First-principles data

Rb2PuO2Cl4 in C2/m, #12 was studied in HSE06 (remark: other calculations of this phase find no net moment), where its total spin moment equals 2.00 μB/formula unit.

Ba2(CN2)Br2 in C2/m, #12 was studied in r2SCAN, where its magnetic moment equals 0.00 μB per formula unit.

V2CoIr2CuAl2 in P-4m2 was studied in r2SCAN, where its magnetic moment equals 2.33 μB/formula unit.

Within r2SCAN, FeF4 in P21212, #18 is found to have a magnetic moment of 0.00 μB/formula unit.

Within r2SCANh, LiCu5Ta2Te8 in P-4m2, #115 is found to have a net magnetic moment per formula unit of 0.00 μB.

Within r2SCAN, Pa2Ni9P in Pmmm, #47 is found to have a net moment of 0.00 μB per formula unit.

Within r2SCAN+rVV10, K5V3F20 in C2/m is found to have a magnetic moment per formula unit of 0.00 μB.

Within HSE06, Li2InGaO4 in I-4 is found to have a net moment of 0.00 μB per formula unit.

LaPt6B2 in R-3m, #166 was studied in r2SCAN, where its total spin moment equals 0.00 μB/formula unit.

Within r2SCAN, RbInSe2 in I-42d is found to have a total spin moment per formula unit of 0.00 μB.

Within r2SCAN+D4, BiTe in P-3m1, #164 is found to have a total magnetic moment per formula unit of 0.00 μB.

Within r2SCAN+rVV10, Ra3SnO in Pm-3m, #221 is found to have a net moment of 0.00 μB per formula unit.